Compound	Symmetry	Method	Remark	Result
La3AlTe6	Cmc21	r2SCAN meta-GGA	-	magnetic moment per formula unit 0.00 μB
Ba3NiO4	Pnnm	HSE06 hybrid DFT	-	magnetic moment 2.0 μB per formula unit
RbCu5S3	Pmma	r²SCAN+rVV10	-	magnetic moment per formula unit 0.00 μB
K2MoCl6	Fm-3m	revPBE	other calculations of this phase find no net moment	total magnetic moment per formula unit 2.00 μB
CaMgH	P4/nmm	r2SCAN meta-GGA	-	magnetic moment per formula unit 0.00 μB
MnGe3Se3Te	P4/mmm	GGA-PBE	not the ground state	net magnetic moment 4.99 μB/formula unit
Sr3Mg4Si4	I4/mmm	r2SCAN meta-GGA	-	net moment 0.00 μB/formula unit
VSi2	Fddd	r2SCAN meta-GGA	-	magnetic moment 0.00 μB per formula unit
Li2EuGeSe4	I-42m	r2SCAN meta-GGA	-	net magnetic moment 0.00 μB per formula unit
WRhCoCu	F-43m	SCAN	another spin order may be lower	total magnetization 1.13 μB per formula unit
LiSCN	Pnma	r²SCAN+rVV10	-	net moment per formula unit 0.00 μB
AlPH4Cl4	Pnma	r²SCAN+rVV10	-	net moment 0.00 μB/formula unit
Na2Pd(CN)4	I41/a	HSE06 hybrid DFT	-	magnetic moment per formula unit 0.00 μB
Ti3AlC4	Pm-3m	r2SCAN meta-GGA	-	magnetic moment 0.00 μB per formula unit
Bi2NiSnO6	P21/c	r²SCAN+U	-	net magnetic moment 0.00 μB per formula unit
Cu9Al	Pmmn	r2SCAN meta-GGA	-	net moment per formula unit 0.00 μB
ZnHfF6	R-3	r2SCAN meta-GGA	-	net moment 0.00 μB/formula unit
NiNb2O6	Pbcn	r²SCAN+U	the magnetic order is undecided	total spin moment 2.00 μB/formula unit
Na3NCl6	P-1	r2SCAN meta-GGA	-	total magnetic moment per formula unit 0.00 μB
BaCl2F7	P1	r2SCAN meta-GGA	-	total magnetic moment per formula unit 0.00 μB
ThTiI6	R3	r²SCAN+rVV10	the magnetic order is undecided	net moment 0.00 μB/formula unit
NbCo2	I4/mmm	r²SCAN+rVV10	-	magnetic moment 3.0 μB per formula unit
Ba4AuGa	P4/mmm	r²SCAN+rVV10	-	magnetic moment 1.00 μB/formula unit
wurtzite-derived Mg2SbN3	-	r²SCANh	-	total magnetic moment per formula unit 0.00 μB